DFT results

- K2IrBr6 [C2/m]: TM net moment 0.99 μB/formula unit
- K2Zn3F8 [C2/m]: DFT (r2SCAN) magnetic moment 0.00 μB/formula unit
- RbAlW2O8 [P-3m1]: DFT (r2SCAN) net magnetic moment 0.00 μB per formula unit
- Mg13TlPb5 [Pmmm]: DFT (r2SCAN) magnetic moment 0.00 μB per formula unit
- LiOsF6 [P312]: PBEsol+U (remark: another spin order may be lower) magnetic moment per formula unit 3.00 μB
- Mo5B6 [Cmmm]: DFT (PBEsol) magnetic moment 0.00 μB/formula unit
- Zr4CoCu [I422]: DFT (r2SCAN) total spin moment 0.00 μB/formula unit
- CuSnO3 [Pmma]: DFT (LDA) (remark: another spin order may be lower) magnetic moment 0.80 μB per formula unit
- FrLuMnSe3 [Cmcm]: r²SCAN+rVV10 magnetic moment 0.00 μB per formula unit
- Rh2TaGa [I4/mmm]: DFT (r2SCAN) total magnetic moment 0.00 μB/formula unit
- MgCd3TeS3 [P3m1]: r²SCAN+rVV10 magnetic moment 0.00 μB per formula unit
- Mg3Y2Mn [P4/mmm]: AM05 (remark: another spin order may be lower) net moment 3.40 μB per formula unit
- BaCo4N2 [I41/amd]: DFT (r2SCAN) (remark: the magnetic order is undecided) magnetic moment per formula unit 7.39 μB
- H2NiO2 [P-3m1]: rev-vdW-DF2 (remark: other calculations of this phase find no net moment) net moment 2.0 μB/formula unit
- Zn2MnO3 [Cc]: r²SCAN+U total spin moment 0.00 μB per formula unit
- MgZnSi2P4 [C2]: r²SCAN+rVV10 net moment per formula unit 0.00 μB